Computed values

GGA-PBE predicts that tetragonal GdPt2Si2 (space group P4/nmm) has a volume of the conventional unit cell (Z = 2) of 176.2 Å³.
r²SCAN+rVV10 predicts that CrTeSe (space group P21/m) has a volume of the conventional unit cell of 139.3 Å³, a number of atoms in the cell of 6 and a volume per atom of 23.21 Å³.
GGA-PBEsol predicts that cubic ordered CoAl0.5Ga0.5 (space group Fm-3m) has a cell volume (16 atoms) of 181.3 Å³.
HSE06 hybrid DFT gives A15 Mo3Al (space group Pm-3n) a unit cell volume (Z = 2) of 119.0 Å³.
r2SCAN meta-GGA predicts that monoclinic rhodium orthovanadate (RhVO4) (space group P2/c) has a cell volume (Z = 2) of 118.4 Å³ and a volume per atom of 9.870 Å³.
rev-vdW-DF2 predicts that tetragonal PtZnO2 (space group P4/nmm) has a cell volume V of 99.01 Å³ and a number of atoms in the cell of 8.
r2SCAN meta-GGA predicts that tetragonal ordered YIn0.25Al0.75 (space group P4/mmm) has a conventional cell volume (8 atoms) of 193.0 Å³.
r2SCAN meta-GGA predicts that tetragonal ordered Hf0.4Zr0.6Ge (space group I4/mmm) has a unit cell volume of 404.6 Å³ and a number of atoms in the cell of 20.